{"compound": "Ga2SnO4", "space_group": "Ama2", "system": "(120)-oriented surface, terminated by a half-occupied layer of O over O and Ga", "method": "r²SCAN", "outer atoms move out from slab middle (O) [Å]": -0.06}
{"compound": "CoPd2Pt2", "space_group": "I4/mmm", "system": "(103)-oriented surface, terminated by a half-occupied layer of Co over Pt", "method": "r²SCAN", "outer atoms move out from slab middle (Co) [Å]": -0.30}